First-principles data

[r2SCAN] pyrite-type PtSb2 [Pa-3]: unit cell volume = 275.1 Å³, number of atoms in the cell = 12